Computed values

Ag2SnBiTe4 in Imma, ordering with Imma symmetry, 46% of pairs unlike
functional: WC
remark: doubtful: it includes the strain energy of another functional's geometry
energy relative to the P2/m order: 2.652 meV/atom